DFT results

With r2SCAN meta-GGA, we obtain for Y3Pt2Si2 (Cmcm) a mean Bader charge (Y) of 1.67 e, a mean Bader charge (Pt) of -2.07 e and a mean Bader charge (Si) of -0.44 e.